Simulation summary

## monoclinic Na2ZnBe2O4 (space group No. 8)
r²SCAN results
volume: 12 Å^3/atom

## TiV3Sb2(PO4)6 (space group P1)
r²SCAN+U results
elastic constant C11: 183 GPa
elastic constant C12: 77.6 GPa
elastic constant C13: 49.8 GPa
elastic constant C22: 185 GPa
elastic constant C23: 54.1 GPa
elastic constant C33: 85.5 GPa

## tetragonal InGe2TaO8 (space group No. 119)
r²SCAN shifted to the HSE06 gap results
ordinary index no at 589 nm (E ⊥ c): 1.98
n (E ∥ c, λ = 589 nm): 2.08

## orthorhombic RbEuI3 (space group No. 63), evaluated at temperature T = 300 K
r²SCAN+rVV10 results
frequency below which phonons contribute 50% of κL: 27 cm^-1
frequency below which phonons contribute 90% of κL: 98 cm^-1

## fcc Cu, +2% uniaxial deformation along [001], cell otherwise fixed
r²SCAN results
phonon-limited basal-plane resistivity at room temperature: 1.790 μΩ-cm
e-ph resistivity at room temperature (I ∥ c): 1.780 μΩ-cm
λ: 0.133
mean free path of electrons at room temperature: 38.65 nm
experiment: unstrained Cu (Fm-3m): electron–phonon coupling constant = 0.08 (femtosecond pump-probe reflectivity); unstrained Cu (fcc, Fm-3m): resistivity = 1.7 μΩ cm (bulk), resistivity = 1.67 μΩ cm (293 K)

## monoclinic TiPd8Sn2 (space group No. 12)
r²SCAN results
optical reflectivity R at 450 nm: 59 %
optical reflectivity R at 550 nm: 65 %
optical reflectivity R at 633 nm: 66 %
optical reflectivity R at 650 nm: 65 %

## MoSi2-type Au2Al, -0.8% [110] uniaxial strain
PET-OMat-S (machine-learned potential) results
lowest zone-center optical phonon frequency (negative if imaginary): 72.65 cm^-1

## Fe3Ge (space group Pm-3m), Ta substituting for Ge, 1 in 8
PBEsol+DMFT results
maximum PM-phase persistent d-shell moment: 1.795 μ_B
largest unscreened (instantaneous) d-shell local moment: 2.320 μ_B

## orthorhombic ordered YIn0.5Ga1.5 (space group No. 69)
r²SCAN results
average partial charge on yttrium by Bader partitioning: 1.63 e
average partial charge on indium by Bader partitioning: -0.87 e
average partial charge on gallium by Bader partitioning: -0.80 e

## monoclinic RhIr2S4 (space group No. 12)
r²SCAN+rVV10 results
formation energy per atom: -0.5 eV atom⁻¹

## orthorhombic TiIr2Al3 (space group No. 26), 193Ir Mössbauer spectrum
r²SCAN results
average Mössbauer isomer shift (IS) referenced to iridium metal: 0.86 mm/s

## A15 W3Si (space group Pm-3n)
r²SCAN results
superconducting gap parameter Δ: 0.14 meV
London length λL: 39 nm
superconducting coherence length: 780 nm
electronic specific heat coefficient γ including electron-phonon enhancement: 5.2 mJ/(K² mol of formula units)
total DOS at the Fermi level (both spins): 0.38 per eV per atom
unscreened plasma energy ħω_pl: 6.0 eV

## tetragonal Nb5Si3 (310) surface (space group No. 140)
r²SCAN results
surface energy σ: 2.6 J/m²

## tetragonal Eu4As2O (001) surface (space group No. 139), top layer Eu, then As
r²SCAN+rVV10 results
work function: 2.1 eV

## YMgPd2 (space group Fm-3m)
r²SCAN results
imaginary part of the interband dielectric function at 0.5 eV: 127
imaginary part of the interband dielectric function at 0.75 eV: 26
imaginary part of the interband dielectric function at 1 eV: 9.0
imaginary part of the interband dielectric function at 1.25 eV: 4.2
imaginary part of the interband dielectric function at 1.5 eV: 2.5
imaginary part of the interband dielectric function at 2 eV: 5.0

## cubic Cu6TaVTe4Se4 (space group No. 216), temperature: 300
Boltzmann equation in PET-MAD, on a structure that the potential relaxed and DFT didn't results
coherence (tunnelling) conductivity normalised to total κL at room temperature (BTE, MLIP force constants): 2.00 %
τ_4ph⁻¹/τ_tot⁻¹ for heat-carrying phonons at room temperature (machine-learned potential, Boltzmann equation): 9.0 %
thermal-conductivity-weighted median phonon mean free path at room temperature from the BTE with a machine-learning interatomic potential: 134.4 nm
κ_lat (a axis, 300 K, MLIP-BTE): 5.22 W m⁻¹ K⁻¹
κL along b at room temperature (BTE, MLIP): 5.22 W m⁻¹ K⁻¹
c-axis κ_lat at room temperature from Boltzmann transport with a machine-learned force field: 5.22 W m⁻¹ K⁻¹

## hexagonal Dy3FeGaS7 (space group No. 173)
r²SCAN results
dysprosium phonon band centre: 97 cm^-1
iron phonon band centre: 137 cm^-1
gallium phonon band centre: 191 cm^-1
sulfur phonon band centre: 245 cm^-1

## α-Al2O3, N incorporated on the O sublattice next to an Al vacancy defect (NO–VAl)
HSE06 results
remark: N_O–v_Al(-4) may not be converged; N_O–v_Al can rearrange into a lower defect; v_Al can rearrange into a lower defect
association energy (positive = bound) for Fermi level at the conduction band minimum: -1.21 eV

## orthorhombic Bi2ScIrO8 (space group No. 65)
r²SCAN results
mean Ir spin moment together with the spin it induces in its surroundings: 1.37 μ_B

## trigonal K3InC12O12F18 (space group No. 147)
r²SCAN results
elastic constant C11: 17.2 GPa
elastic constant C12: 5.2 GPa
elastic constant C13: 7.7 GPa
elastic constant C33: 18.5 GPa
elastic constant C44: 7.3 GPa
elastic constant C14: 1.5 GPa

## tetragonal Ag2GaSn (space group No. 123)
r²SCAN results
formation energy per atom: 0.1 eV atom⁻¹

## hexagonal ordered Hf0.5Zr0.5Pd2In (space group No. 187)
r²SCAN results
mean ε2 over 800–2500 nm (interband only, no Drude term): 22

## rhombohedral Hf3NbC4 (space group No. 166)
r²SCAN results
Hf 5d PDOS per atom integrated over occupied states: 2.8
Nb 4d PDOS per atom integrated over occupied states: 3.8
C 2p PDOS per atom integrated over occupied states: 3.3
C 2p-band center vs. EF (occupied states): -3.45 eV

## tetragonal Ca3Mn2O7 (space group No. 139)
HSE06 results
electronic part of the relative permittivity (εel): 5.50
refractive index n: 2.34
birefringence δ: 0.047
optical reflectivity at photon energies below Eg: 0.162
electronic polarisability: 19.0 Å³ per formula unit